crystal  space group  system  method  median phonon mean free path for heat conduction [nm]  median heat-carrier speed [km/s]  κ-weighted median phonon relaxation time [ps]
hafnium titanium oxide (Hf₂TiO₆)  #136  evaluated at temperature T = 300 K  r2SCAN  19  3.3  7.4
copper manganese indium selenide (CuMnInSe₃)  #8  evaluated at temperature T = 300 K  r²SCAN+rVV10  98  2.0  47
Ag2Sc2GeO6  C2/m  at 600 K  r2SCAN  15  3.8  3.8
langasite Ba₃Co₃(TeO₆)(PO₄)₂  -  evaluated at temperature T = 300 K  r²SCAN+U  31  2.2  8.8
Ba2CdS3  Pnma  at 300 K  r²SCAN+rVV10  30  2.1  14
tantalum tetrachloride  #12  evaluated at temperature T = 600 K  r²SCAN+rVV10  8.0  2.2  3.2
zirconium diselenide  #166  evaluated at temperature T = 300 K  r²SCAN+rVV10  69  2.8  20
Ga₇BN₈  #8  evaluated at temperature T = 300 K  r2SCAN  210  4.2  40
calcium yttrium silver selenide (CaYAgSe₃)  #11  evaluated at temperature T = 300 K  r2SCAN  18  2.0  8.8
CdCl2-type nickel dichloride  #166  evaluated at temperature T = 600 K  r²SCAN+U+rVV10  9.6  2.9  2.8
lanthanum copper oxide (LaCuO₂)  #194  evaluated at temperature T = 300 K  r2SCAN  130  2.9  39
Gd2S3-type yttrium(III) oxide  -  evaluated at temperature T = 300 K  r2SCAN  5.8  3.1  2.0
scandium(III) telluride  #148  evaluated at temperature T = 600 K  r²SCAN+rVV10  23  1.9  12
magnesium manganese scandium sulfide (Mg₂MnSc₂S₆)  #12  evaluated at temperature T = 300 K  r2SCAN  25  3.4  6.3
aluminium arsenate  #65  evaluated at temperature T = 300 K  r2SCAN  70  5.1  12
Gd3AlCrS7  P1  at 600 K  r2SCAN  16  2.4  6.2